First-principles data

crystal	symmetry	method	remark	result
hexagonal diamond Si	-	Tersoff (force field)	-	unit cell volume (4 atoms) 80.14 Å³
Al3Ag5	#12	r2SCAN meta-GGA	-	unit cell volume 263.5 Å³; number of formula units Z 2; volume per atom 16.47 Å³
Cd2ZnTe3	I-4m2	PET-OMAD-S (machine-learned potential)	-	unit cell volume 385.0 Å³; number of formula units Z 2; volume per atom 32.09 Å³
CuPt8	#139	HSE12	-	unit cell volume (18 atoms) 265.5 Å³; volume per atom 14.75 Å³
HfFr4Te4	#42	HSE06 hybrid DFT	-	unit cell volume (Z = 4) 1951 Å³
Cu16Ni47Na	#139	r2SCAN meta-GGA	-	unit cell volume (128 atoms) 1382 Å³
Ga2ZnLi6	#12	PET-OMat-S (machine-learned potential)	-	unit cell volume (Z = 2) 317.9 Å³
Pd4Au5	I4/mmm	MACE-MPA-0 (machine-learned potential)	-	unit cell volume (18 atoms) 303.3 Å³; volume per atom 16.85 Å³
NbZr2HfSe8	#25	DFT (PBE)	-	unit cell volume 284.5 Å³; number of atoms in the cell 12
PbYCuS3	Pnma	r2SCAN meta-GGA	-	unit cell volume 522.7 Å³; number of atoms in the cell 24
ZnFeC2O6	#148	r2SCAN+U	-	unit cell volume (hexagonal axes) 287.1 Å³; number of atoms in the cell 30
defect chalcopyrite Ga2MgSe4	-	r2SCAN+rVV10	-	unit cell volume 351.3 Å³; number of formula units Z 2
CuPb3K5I12	#1	HSEsol	-	unit cell volume 973.8 Å³; number of atoms in the cell 21
ZrHf3S8	#12	DFT (PBEsol)	-	unit cell volume 533.5 Å³; number of formula units Z 2
Mg2Pt3CuBi3	P3m1	r2SCAN+rVV10	-	unit cell volume (9 atoms) 194.3 Å³
Ba3V2O8	R-3m	r2SCAN+D3(BJ)	-	unit cell volume (hexagonal axes, 39 atoms) 611.8 Å³; volume per atom 15.69 Å³
InCo7	#225	HSE06 hybrid DFT	doubtful: the cell isn't fully relaxed	unit cell volume (32 atoms) 402.7 Å³
HfZrSe2Te2	Cm	vdW-DF-cx	-	unit cell volume 322.6 Å³; number of atoms in the cell 12
Cd2AgTlO4	#123	r2SCAN meta-GGA	-	unit cell volume 107.6 Å³; number of formula units Z 1
VO2(B)	#12	r2SCAN+U	-	unit cell volume 273.1 Å³; number of atoms in the cell 24
ordered In0.25Ga0.75P	#38	r2SCAN meta-GGA	-	unit cell volume 345.5 Å³; number of atoms in the cell 16
CaSiO3	#62	DFT-LDA	-	unit cell volume 178.3 Å³; number of atoms in the cell 20
AgIrW2	#25	r2SCAN meta-GGA	-	unit cell volume (Z = 1) 61.50 Å³
TiCs2I6	#225	rev-vdW-DF2	-	unit cell volume 1480 Å³; number of formula units Z 4; volume per atom 41.12 Å³
ZnCo	#141	r2SCAN meta-GGA	-	unit cell volume 97.12 Å³; number of atoms in the cell 8
HfRaAs2	#166	r2SCAN+rVV10	-	unit cell volume (hexagonal axes) 328.6 Å³; number of formula units Z 3; volume per atom 27.38 Å³
BaSrSbCl	R3m	HISS	-	unit cell volume (hexagonal axes, Z = 3) 452.2 Å³
AgCu2AsSe4	P-42m	DFT-LDA	-	unit cell volume (Z = 1) 153.5 Å³
ottemannite Sn2S3	-	HSEsol	-	unit cell volume 465.4 Å³; number of atoms in the cell 20
Li2SiAs2	#115	r2SCAN meta-GGA	-	unit cell volume (Z = 1) 91.90 Å³
V2Sc3F15	#10	r2SCAN+U	-	unit cell volume (Z = 1) 324.2 Å³; volume per atom 16.21 Å³
BiAl2Rb2AsH2	#6	HSE06 hybrid DFT	-	unit cell volume 626.0 Å³; number of atoms in the cell 24